First-principles data

When orthorhombic NbCoB (space group #62) is calculated with r²SCAN, the N(E_F) is 0.67 per eV per atom.
When hexagonal UAuGa (space group #194) is calculated with r²SCAN, the N(E_F) is 0.47 per eV per atom.
We ran r²SCAN on monoclinic Li3Cr2PaSe6 (space group #12) and found that its N(E_F) is 0.27 per eV per atom.
When Np2MnIr3 (space group R-3m) is calculated with r²SCAN, the N(E_F) is 0.95 per eV per atom.
When hexagonal MgRu6P4 (space group #187) is calculated with r²SCAN, the N(E_F) is 0.39 per eV per atom.
When Ti4VAu3 (space group P4/mmm) is calculated with r²SCAN, the N(E_F) is 0.93 per eV per atom.
We ran r²SCAN on monoclinic Ti2W2C3 (space group #12) and found that its N(E_F) is 0.32 per eV per atom.
We ran r²SCAN on Ti2Ni3Al (space group Cmmm) and found that its N(E_F) is 0.64 per eV per atom.